{"formula": "I4/mmm Y2BiO2(103) on Fm-3m Cu(100)", "xc": "r2SCAN+rVV10", "work of separation [J/m²]": 1.61, "shortest distance across [Å]": 2.04, "contact potential [eV]": -0.902}
{"formula": "Rb2S(111) [Fm-3m] covered by KBr(100) [Fm-3m]", "xc": "r2SCAN+rVV10", "work of separation [J/m²]": 0.23, "shortest distance across [Å]": 3.29, "interface dipole [eV]": 1.04}
{"formula": "Ba2In2O5(100) [Ima2] covered by NaCl(100) [Fm-3m]", "xc": "r2SCAN+rVV10", "work of separation [J/m²]": 0.45, "shortest distance across [Å]": 2.24, "interface dipole [eV]": 0.77}
{"formula": "Ag(111)/Sr-ended cubic perovskite-type SrMoO3(001) interface", "xc": "r2SCAN+rVV10", "work of separation [J/m²]": 1.13, "work of adhesion (at most twice the metal's surface energy) [J/m²]": 1.13, "contact angle [degrees]": 95}
{"formula": "Bi3Se4(0001) [R-3m] covered by NbP(103) [I41md]", "xc": "r2SCAN+rVV10", "work of separation [J/m²]": 0.96, "shortest distance across [Å]": 2.65, "contact potential [eV]": 0.06}
{"formula": "Ga2O3(01-12) [R-3c] covered by TiAl3(112) [I4/mmm]", "xc": "r2SCAN+rVV10", "remark": "this method failed a lab check: work of separation", "work of separation [J/m²]": 2.14}
{"formula": "ZnSnP2(110) [I-42d] covered by Co2FeAl(110) [Fm-3m]", "xc": "r2SCAN+rVV10", "remark": "this method failed a lab check: work of separation", "work of separation [J/m²]": 2.62}
{"formula": "Os(0001)/fluorite-type CdF2(110) interface", "xc": "r2SCAN+rVV10", "remark": "this method failed a lab check: a work of adhesion's change between two substrates", "work of separation [J/m²]": 1.26, "work of adhesion (at most twice the metal's surface energy) [J/m²]": 1.26, "contact angle [degrees]": 131}
{"formula": "Ga(010)/TiO2-ended cubic perovskite-type SrTiO3(001) interface", "xc": "r2SCAN+rVV10", "remark": "this method failed a lab check: a work of adhesion's change between two substrates", "work of separation [J/m²]": 0.78, "work of adhesion (at most twice the metal's surface energy) [J/m²]": 0.78, "contact angle [degrees]": 114}
{"formula": "SrMg2N2(10-11) [P-3m1] covered by GdAlO3(001) [Pnma]", "xc": "r2SCAN+rVV10", "work of separation [J/m²]": 0.947, "shortest distance across [Å]": 1.97, "interface dipole [eV]": 1.11}
{"formula": "P63/mmc V2AlC(0001) on Pnna GeAsSe(001)", "xc": "r2SCAN+rVV10", "remark": "this method failed a lab check: work of separation", "work of separation [J/m²]": 2.38}
{"formula": "CdS(110) [F-43m] covered by Y3TaO7(100) [C2221]", "xc": "r2SCAN+rVV10", "work of separation [J/m²]": 0.947, "shortest distance across [Å]": 2.21, "interface dipole [eV]": -1.66}